{"compound": "Be2HgSeTe2", "space_group": "Imm2, No. 44", "method": "PBEsol", "unit cell volume (12 atoms) [Å³]": 288.4}
{"compound": "AlGa2InO8Zn2", "space_group": "Pm, No. 6", "method": "PBEsol", "unit cell volume [Å³]": 153.5, "number of formula units Z": 1}
{"compound": "monoclinic NiP2", "space_group": "C2/c", "method": "PBEsol", "unit cell volume [Å³]": 170.5, "number of formula units Z": 4}
{"compound": "Hf5S7Se3", "space_group": "P3m1, No. 156", "method": "PBE+D3(BJ)", "unit cell volume [Å³]": 336.3, "number of formula units Z": 1}